DFT results

YRuIrGa₂ (#119) by PET-OMat-S (machine-learned potential) -> unit cell volume 182.2 Å³, number of formula units Z 2
WPt₂ (#139) by r2SCAN+SOC -> unit cell volume 92.83 Å³, number of atoms in the cell 6, volume per atom 15.47 Å³
vacancy-ordered double perovskite Rb₂TeCl₆ by RPBE -> cell volume V 1342 Å³, number of atoms in the cell 36, volume per atom 37.28 Å³
VTi₃C₄ (#139) by PBEsol -> volume of the unit cell 153.1 Å³, number of formula units Z 2
CaZnAsBr (#166) by r2SCAN+rVV10 -> cell volume (hexagonal axes, Z = 6) 593.5 Å³
Cu₃Ti₂Nb₂O₁₂ (#12) by r2SCAN -> conventional cell volume (38 atoms) 411.2 Å³
Ti₅VC₃ (#157) by SG4 -> cell volume V 112.1 Å³, number of formula units Z 1, volume per atom 12.46 Å³
ZrNiGe (P63mc) by MS-B86bl -> conventional cell volume (Z = 2) 94.59 Å³, volume per atom 15.77 Å³
NaI (#225) by SCAN -> cell volume V 266.3 Å³, number of formula units Z 4, volume per atom 33.29 Å³
Dy2SiTe (R-3m) by r2SCAN -> unit cell volume (hexagonal axes, Z = 3) 327.6 Å³
Li₃SrCuS₃ (#160) by r2SCAN -> unit cell volume (hexagonal axes, Z = 3) 426.2 Å³
Sc₆CSb (#148) by HISS -> unit cell volume (hexagonal axes) 515.4 Å³, number of atoms in the cell 24
Mg₂GaVO₆ (#146) by r2SCAN -> unit cell volume (hexagonal axes, Z = 3) 299.1 Å³
LiHoGe2Te4 (Cmmm) by r2SCAN+rVV10 -> unit cell volume 433.9 Å³, number of atoms in the cell 16
Ga₅Al₃N₇P (#156) by r2SCAN -> unit-cell volume 192.1 Å³, number of atoms in the cell 16, volume per atom 12.00 Å³
Ba₂CuSe₃ (#174) by PW91 -> unit-cell volume 240.9 Å³, number of atoms in the cell 6
cubic perovskite CsCdF₃ (#221) by LDA -> cell volume 84.22 Å³, number of atoms in the cell 5
MgZn5O6 (P-4m2) by PBE -> unit-cell volume 148.3 Å³, number of formula units Z 1
α-Ta₅Si₃ (#140) by r2SCAN+D4 -> unit cell volume (32 atoms) 502.7 Å³
In₂Al₈P₅Sb₄As (#8) by PBE -> unit cell volume (40 atoms) 1022 Å³
HfWO₅ (#7) by PBE -> unit cell volume 198.8 Å³, number of formula units Z 2
Al₄PAs₃ (#160) by r2SCAN -> unit-cell volume (hexagonal axes) 533.9 Å³, number of formula units Z 3
Nb₄Mo₃Fe (#47) by PBEsol -> unit cell volume (Z = 1) 125.6 Å³, volume per atom 15.70 Å³
CoCu₃ (#166) by MACE-MPA-0 (machine-learned potential) -> cell volume V (hexagonal axes) 140.2 Å³, number of atoms in the cell 12